C2H5O3Re (P2_1/c, #14) by r2SCAN+rVV10 -> unit-cell volume (44 atoms) 459.4 Å³, volume per atom 10.44 Å³
BiAu (P6_3/mmc, #194) by r2SCAN -> volume of the unit cell (Z = 2) 102.5 Å³
Al6Nb (C2/m, #12) by PET-OMat-S (machine-learned potential) -> unit cell volume 234.5 Å³, number of formula units Z 2
ZnMn2Hf2 (Immm, #71) by PBEsol -> conventional cell volume 155.9 Å³, number of formula units Z 2
ZnZr2Mg2 (I4/mmm, #139) by optB86b-vdW -> volume of the conventional unit cell (Z = 2) 203.5 Å³
AgBPO2F5 (P1, #1) by r2SCAN -> unit cell volume 148.4 Å³, number of formula units Z 1
SnNi2La2SiP2 (P4mm, #99) by PBEsol -> unit cell volume 160.7 Å³, number of formula units Z 1, volume per atom 20.09 Å³
Co3Fe2 (R-3m, #166) by PBEsol -> conventional cell volume (hexagonal axes, 15 atoms) 164.5 Å³
Bi2NbTaO10 (Amm2, #38) by PBEsol -> unit cell volume 506.4 Å³, number of formula units Z 2
CoCr3B2 (Fmm2, #42) by PBEsol -> conventional cell volume (Z = 4) 212.9 Å³
Mo2Co3Pd3 (Pmmm) by MACE-MPA-0 (machine-learned potential) -> cell volume V 108.1 Å³, number of formula units Z 1, volume per atom 13.51 Å³
Al3Ga5Se5S3 (P3m1, #156) by SevenNet-l3i5+D3(BJ) (machine-learned potential) -> volume of the conventional unit cell 375.1 Å³, number of formula units Z 1
SrTaNO2 (Pmc21) by TPSS -> unit-cell volume 134.1 Å³, number of formula units Z 2
AlInPO5 (P1) by SevenNet-l3i5+D3(BJ) (machine-learned potential) -> cell volume V (16 atoms) 189.4 Å³
Al2NiIr2Zr3Mg (Amm2, #38) by PET-OMat-S (machine-learned potential) -> unit-cell volume (Z = 2) 313.8 Å³
Pb7SiC4 (P3m1, #156) by PET-MAD-S 1.6 (machine-learned potential) -> volume of the unit cell (Z = 1) 292.9 Å³
Y2CSe (R-3m) by PBEsol -> unit cell volume (hexagonal axes) 234.0 Å³, number of atoms in the cell 12, volume per atom 19.50 Å³
GaScLa2O6 (Fm-3m, #225) by MACE-MPA-0 (machine-learned potential) -> volume of the unit cell (40 atoms) 506.2 Å³
In6PAs5 (P3m1, #156) by SevenNet-l3i5 (machine-learned potential) -> cell volume V (Z = 1) 349.5 Å³
Lu2Y2N3F3 (Pm) by PBE -> unit cell volume (10 atoms) 146.0 Å³
Tm2Ca3S5 (R-3m, #166) by PBE -> unit cell volume (hexagonal axes) 650.4 Å³, number of atoms in the cell 30
TaNbP2 (P3m1) by PBE -> volume of the unit cell 78.55 Å³, number of formula units Z 1
Na4AgCl3Br2 (Immm) by PBEsol -> unit cell volume 461.9 Å³, number of formula units Z 2
Nb2TaTi (Pmmm, #47) by PBEsol -> volume of the unit cell 68.78 Å³, number of formula units Z 1, volume per atom 17.20 Å³
Sr4Sb2O (I4mm) by rev-vdW-DF2 -> volume of the conventional unit cell (14 atoms) 424.3 Å³
Ca2Hg2AsSb (P4mm, #99) by rVV10 -> volume of the unit cell 191.6 Å³, number of formula units Z 1
AgLiKSbSeS3 (P1, #1) by r2SCAN+rVV10 -> unit-cell volume (8 atoms) 198.6 Å³, volume per atom 24.82 Å³
CuInSiS4 (I-4) by r2SCAN+D4 -> unit-cell volume 299.9 Å³, number of formula units Z 2
Ru3Sr2O8 (C2/m, #12) by r2SCAN -> unit cell volume 359.6 Å³, number of formula units Z 2
Mg3NCl2I (Pm) by LDA -> volume of the conventional unit cell 157.7 Å³, number of atoms in the cell 7
GaInAs2 (Cmmm, #65) by PET-MAD-S 1.6 (machine-learned potential) -> unit cell volume 332.4 Å³, number of formula units Z 4
ZrTiSi2 (Amm2) by r2SCAN -> cell volume V 130.4 Å³, number of formula units Z 2